Task: estimate the LDA result for MgCN2 in R-3m.
Answer: calculated VBM–CBM gap 3.4 eV

Q: What does PBEsol give for InGa6P7 in R3?
A: The calculated VBM–CBM gap is 1.5 eV.

Task: estimate the mBEEF result for LiSn2I5 in C2 (+1% uniaxial strain parallel to [100]).
Answer: calculated VBM–CBM gap 1.6 eV

Task: estimate the r2SCAN result for Y5Cu2Au in I4/mcm.
Answer: calculated VBM–CBM gap 0.0 eV

Q: What does HSE06 give for Na4Mn2(P2O7)F6 in P2/c?
A: The calculated VBM–CBM gap is 3.4 eV.

Q: What does HISS give for CTe2 in Cmce?
A: The calculated VBM–CBM gap is 1.5 eV.

Q: What does PBEsol give for Cs2GeF4Br2 in I4/mmm?
A: The calculated VBM–CBM gap is 3.8 eV.

Q: What does GAM give for TiNb5Fe4Pd2 in I4/mmm?
A: The calculated VBM–CBM gap is 0.0 eV.